Nb4Ru4Ir5 [I4/m], 99Ru Mössbauer spectrum; r²SCAN; isomer shift against Ru metal (Ru): -0.04 mm/s; quadrupole coupling (Ru): -0.23 mm/s; field gradient Vzz (Ru): -3.01 ×10²¹ V/m²; field gradient's asymmetry (Ru): 0.38
monoclinic RuCuSb$_6$ [C2/m], Ru-99 Mossbauer data; r2SCAN+rVV10; isomer shift against Ru metal (Ru): -0.45 mm/s; quadrupole coupling (Ru): 0.20 mm/s; field gradient Vzz (Ru): 2.61 ×10²¹ V/m²; field gradient's asymmetry (Ru): 0.85
Sc2RuAl4Ge2 [I4/mmm], 99Ru Mössbauer spectrum; r²SCAN; isomer shift against Ru metal (Ru): -0.10 mm/s; quadrupole coupling (Ru): 0.09 mm/s; field gradient Vzz (Ru): 1.18 ×10²¹ V/m²; field gradient's asymmetry (Ru): 0.00
orthorhombic PtRuO$_4$ [Cmmm], Ru-99 Mossbauer data; r²SCAN; isomer shift against Ru metal (Ru): -0.25 mm/s; quadrupole coupling (Ru): 1.12 mm/s; field gradient Vzz (Ru): 14.5 ×10²¹ V/m²; field gradient's asymmetry (Ru): 0.15
tetragonal NbRuPd$_2$ [P4/mmm], Ru-99 Mossbauer data; r²SCAN; isomer shift against Ru metal (Ru): -0.18 mm/s; quadrupole coupling (Ru): -0.39 mm/s; field gradient Vzz (Ru): -5.02 ×10²¹ V/m²; field gradient's asymmetry (Ru): 0.00
tetragonal CaRu$_2$Ga$_2$C [P4/mmm], Ru-99 Mossbauer data; r²SCAN; isomer shift against Ru metal (Ru): -0.36 mm/s; quadrupole coupling (Ru): -0.44 mm/s; field gradient Vzz (Ru): -5.73 ×10²¹ V/m²; field gradient's asymmetry (Ru): 0.26
tetragonal RuRhPd [P4/nmm], Ru-99 Mossbauer data; r²SCAN; isomer shift against Ru metal (Ru): 0.01 mm/s; quadrupole coupling (Ru): -0.10 mm/s; field gradient Vzz (Ru): -1.32 ×10²¹ V/m²; field gradient's asymmetry (Ru): 0.00
monoclinic La$_3$Ru$_2$Cu$_4$ [C2/m], Ru-99 Mossbauer data; r²SCAN; isomer shift against Ru metal (Ru): 0.09 mm/s; quadrupole coupling (Ru): 0.27 mm/s; field gradient Vzz (Ru): 3.53 ×10²¹ V/m²; field gradient's asymmetry (Ru): 0.24
Y2Ru2CP2 [C2/m], 99Ru Mössbauer spectrum; r²SCAN; isomer shift against Ru metal (Ru): -0.19 mm/s; quadrupole coupling (Ru): -0.27 mm/s; field gradient Vzz (Ru): -3.45 ×10²¹ V/m²; field gradient's asymmetry (Ru): 0.38
tetragonal SmRuAsO [P4/nmm], Ru-99 Mossbauer data; r²SCAN; isomer shift against Ru metal (Ru): -0.48 mm/s; quadrupole coupling (Ru): 0.35 mm/s; field gradient Vzz (Ru): 4.51 ×10²¹ V/m²; field gradient's asymmetry (Ru): 0.00
orthorhombic V$_6$Cr$_5$Ru [Immm], Ru-99 Mossbauer data; r²SCAN; isomer shift against Ru metal (Ru): 0.26 mm/s; quadrupole coupling (Ru): 0.03 mm/s
tetragonal Y$_5$RuCu$_4$ [P4/mmm], Ru-99 Mossbauer data; r²SCAN; isomer shift against Ru metal (Ru): -0.12 mm/s; quadrupole coupling (Ru): 0.21 mm/s; field gradient Vzz (Ru): 2.66 ×10²¹ V/m²; field gradient's asymmetry (Ru): 0.00
orthorhombic Ca$_2$Ru$_2$Al [Immm], Ru-99 Mossbauer data; r²SCAN; isomer shift against Ru metal (Ru): 0.09 mm/s; quadrupole coupling (Ru): 0.76 mm/s; field gradient Vzz (Ru): 9.83 ×10²¹ V/m²; field gradient's asymmetry (Ru): 0.27
LaMg2Ru [Pnma], 99Ru Mössbauer spectrum; r²SCAN; isomer shift against Ru metal (Ru): -0.31 mm/s; quadrupole coupling (Ru): 1.12 mm/s; field gradient Vzz (Ru): 14.5 ×10²¹ V/m²; field gradient's asymmetry (Ru): 0.18
tetragonal YbRu$_4$B$_4$ [I4$_1$/acd], Ru-99 Mossbauer data; r²SCAN; isomer shift against Ru metal (Ru): -0.22 mm/s; quadrupole coupling (Ru): -0.50 mm/s; field gradient Vzz (Ru): -6.39 ×10²¹ V/m²; field gradient's asymmetry (Ru): 0.50
tetragonal CaLa$_2$YRu [P4/mmm], Ru-99 Mossbauer data; r²SCAN; isomer shift against Ru metal (Ru): 0.34 mm/s; quadrupole coupling (Ru): -0.18 mm/s; field gradient Vzz (Ru): -2.34 ×10²¹ V/m²; field gradient's asymmetry (Ru): 0.00
hexagonal Y$_3$RuIn$_3$Si$_2$ [P$\bar{6}$2m], Ru-99 Mossbauer data; r²SCAN; isomer shift against Ru metal (Ru): -0.47 mm/s; quadrupole coupling (Ru): 0.42 mm/s; field gradient Vzz (Ru): 5.45 ×10²¹ V/m²; field gradient's asymmetry (Ru): 0.00
monoclinic La$_4$RuAl [C2/c], Ru-99 Mossbauer data; r²SCAN; isomer shift against Ru metal (Ru): 0.11 mm/s; quadrupole coupling (Ru): 0.76 mm/s; field gradient Vzz (Ru): 9.85 ×10²¹ V/m²; field gradient's asymmetry (Ru): 0.74
RuV4S8 [P63/mmc], 99Ru Mössbauer spectrum; r²SCAN; isomer shift against Ru metal (Ru): -0.56 mm/s; quadrupole coupling (Ru): 0.68 mm/s; field gradient Vzz (Ru): 8.84 ×10²¹ V/m²; field gradient's asymmetry (Ru): 0.04
cubic Hf$_2$TcRu [Fm$\bar{3}$m], Ru-99 Mossbauer data; r²SCAN; isomer shift against Ru metal (Ru): -0.06 mm/s; quadrupole coupling (Ru): 0.00 mm/s
Tl4Ru2OCl10 [I4/mmm], 99Ru Mössbauer spectrum; r2SCAN+rVV10; isomer shift against Ru metal (Ru): -0.35 mm/s; quadrupole coupling (Ru): 0.72 mm/s; field gradient Vzz (Ru): 9.32 ×10²¹ V/m²; field gradient's asymmetry (Ru): 0.00
TiMnRuIr [F-43m], 99Ru Mössbauer spectrum; r²SCAN; isomer shift against Ru metal (Ru): -0.20 mm/s; quadrupole coupling (Ru): 0.12 mm/s; field gradient Vzz (Ru): 1.51 ×10²¹ V/m²; field gradient's asymmetry (Ru): 0.00
trigonal Sr$_3$Mn$_2$RuO$_9$ [P$\bar{3}$m1], Ru-99 Mossbauer data; r²SCAN; isomer shift against Ru metal (Ru): 0.01 mm/s; quadrupole coupling (Ru): 0.00 mm/s; field gradient Vzz (Ru): -0.022 ×10²¹ V/m²; field gradient's asymmetry (Ru): 0.00
orthorhombic RuRh$_2$Pt$_2$ [Immm], Ru-99 Mossbauer data; r²SCAN; isomer shift against Ru metal (Ru): -0.11 mm/s; quadrupole coupling (Ru): -0.08 mm/s; field gradient Vzz (Ru): -1.10 ×10²¹ V/m²; field gradient's asymmetry (Ru): 0.06
Fe2RuPt8 [C2/m], 99Ru Mössbauer spectrum; r²SCAN; isomer shift against Ru metal (Ru): -0.44 mm/s; quadrupole coupling (Ru): 0.18 mm/s; field gradient Vzz (Ru): 2.29 ×10²¹ V/m²; field gradient's asymmetry (Ru): 0.16
monoclinic MgRuO$_4$ [P2/c], Ru-99 Mossbauer data; r²SCAN; isomer shift against Ru metal (Ru): 0.31 mm/s; quadrupole coupling (Ru): -0.85 mm/s; field gradient Vzz (Ru): -10.9 ×10²¹ V/m²; field gradient's asymmetry (Ru): 0.89
tetragonal Ni$_2$RuInB [P4/mmm], Ru-99 Mossbauer data; r²SCAN; isomer shift against Ru metal (Ru): -0.50 mm/s; quadrupole coupling (Ru): -0.66 mm/s; field gradient Vzz (Ru): -8.53 ×10²¹ V/m²; field gradient's asymmetry (Ru): 0.00
tetragonal La$_2$RuIr$_3$As$_4$ [P$\bar{4}$m2], Ru-99 Mossbauer data; r²SCAN; isomer shift against Ru metal (Ru): -0.66 mm/s; quadrupole coupling (Ru): -0.49 mm/s; field gradient Vzz (Ru): -6.37 ×10²¹ V/m²; field gradient's asymmetry (Ru): 0.00
Ba4La2RuSbO12 [C2/m], 99Ru Mössbauer spectrum; r²SCAN; isomer shift against Ru metal (Ru): 0.08 mm/s; quadrupole coupling (Ru): -0.04 mm/s; field gradient Vzz (Ru): -0.48 ×10²¹ V/m²; field gradient's asymmetry (Ru): 0.83